Q: What does GFN1-xTB (tight binding) give for wurtzite indium monoarsenide (space group P6_3mc)?
A: The cell volume (4 atoms) is 112.4 Å³.

Task: estimate the vdW-DF-cx result for ordered Cd0.4Hg0.4Zn0.2S (space group I-4m2).
Answer: unit cell volume (20 atoms) 488.2 Å³

Q: What does r2SCAN give for Cl1 Gd1 Hf3 O23 Ti8 (space group P1)?
A: The cell volume V is 433.1 Å³, the number of atoms in the cell is 36 and the volume per atom is 12.03 Å³.

Q: What does r2SCAN give for Ti2Be3Si (space group Pmna)?
A: The volume of the unit cell is 137.9 Å³ and the number of atoms in the cell is 12.

Q: What does PBEsol give for Al6 Co1 Nb4 Pt1 (space group P-3m1)?
A: The unit cell volume is 179.3 Å³ and the number of formula units Z is 1.

Q: What does PBE+D3(BJ) give for S6 Sn2 Zr1 (space group P-3m1)?
A: The unit-cell volume (9 atoms) is 200.3 Å³ and the volume per atom is 22.25 Å³.

Q: What does optB88-vdW give for Cl4 Ge1 Pb1 (space group C2/m)?
A: The unit cell volume is 320.3 Å³ and the number of atoms in the cell is 12.

Q: What does r2SCAN give for Dy1 Rh2 Zn20 (space group Fd-3m)?
A: The conventional cell volume (Z = 8) is 2754 Å³.

Q: What does r2SCAN give for KNaSiF6 (sodium potassium fluorosilicate) (space group P312)?
A: The unit cell volume is 135.6 Å³, the number of formula units Z is 1 and the volume per atom is 15.07 Å³.

Q: What does PET-OMat-S+D3(BJ) (machine-learned potential) give for As3 Sc1 Se4 Te2 (space group Cm)?
A: The unit cell volume (20 atoms) is 497.7 Å³.

Task: estimate the r²SCAN+SOC result for BaAu2ZnIn (space group F222).
Answer: conventional cell volume (Z = 4) 489.3 Å³

Q: What does r²SCAN+rVV10 give for Cs2 Ge1 Te4 (space group Pnma)?
A: The unit cell volume (28 atoms) is 1108 Å³.